Calculated properties

compound; symmetry; method; magnetization [T]; P(EF) [%]
Ti4FeRh3; P4/mmm; r2SCAN meta-GGA; 0.012; 8